Cd4HgSeTe4 (space group I4mm), keeping the Pb4HgSeTe4 lattice | r2SCAN+rVV10 (remark: doubtful: a control may not isolate what it is meant to, or may not be quite as described) | DOS near E_F (about ±0.2 eV) 0.522 states/eV per atom
LaRu2SiAs (space group I4mm), -0.5% biaxial strain in the (001) plane | HISS | DOS near E_F (about ±0.2 eV) 0.314 states/eV per atom | E_strain 0.997 meV/atom | half-trace of the in-plane stress tensor (compression negative) -1.770 GPa
La2Cu4P3 (space group I-4m2), keeping the La2Pd4P3 lattice | HSE06 hybrid DFT | DOS near E_F (about ±0.2 eV) 0.341 states/eV per atom
Ca3PdIn3Ge2(10-10) slab (space group P-62m), d_slab = 12.6 Å | optB88-vdW | DOS near E_F (about ±0.2 eV) 0.517 states/eV per atom
MoAlGe (space group P3212) | r2SCAN+rVV10 | DOS near E_F (about ±0.2 eV) 0.567 states/eV per atom
TiCrMo (space group Imma) | r2SCAN meta-GGA | DOS near E_F (about ±0.2 eV) 0.547 states/eV per atom
ScTiP2 (space group R-3m), at a pressure of 10 GPa | DFT-LDA | DOS near E_F (about ±0.2 eV) 0.484 states/eV per atom | average electron speed at the Fermi level 4.550 10⁵ m/s
Ti6O (space group P-31m), ε_[0001] = +2.4%, uniaxial | GGA-PBEsol | DOS near E_F (about ±0.2 eV) 0.797 states/eV per atom | E_strain 6.255 meV/atom | uniaxial normal stress (compression negative) 5.384 GPa
PdAl2 (space group Fm-3m), at a pressure of 8 GPa | DFT-LDA | DOS near E_F (about ±0.2 eV) 0.367 states/eV per atom | average electron speed at the Fermi level 10.79 10⁵ m/s
TiNb2 (space group Cmmm) | GGA-PBEsol | DOS near E_F (about ±0.2 eV) 1.618 states/eV per atom
BaCoGa6 (space group P4/mmm) | r2SCAN meta-GGA | DOS near E_F (about ±0.2 eV) 0.454 states/eV per atom
Ta5Nb3 (space group P4/mmm) | r2SCAN+D3(BJ)-ATM | DOS near E_F (about ±0.2 eV) 1.325 states/eV per atom
Zr2VW3 (space group P4/mmm) | rev-vdW-DF2 | DOS near E_F (about ±0.2 eV) 1.338 states/eV per atom
Ti3Sb4 (space group I4/mmm) | GGA-PBEsol | DOS near E_F (about ±0.2 eV) 0.773 states/eV per atom
Co2ZrSi2 (space group I4/mmm) | HSE06 hybrid DFT | DOS near E_F (about ±0.2 eV) 0.286 states/eV per atom
Mg2CoAg (space group P4/mmm) | SCAN+rVV10 (remark: doubtful: a missing or small moment may come from starting with too little spin, or none) | DOS near E_F (about ±0.2 eV) 0.356 states/eV per atom | average electron speed at the Fermi level 5.452 10⁵ m/s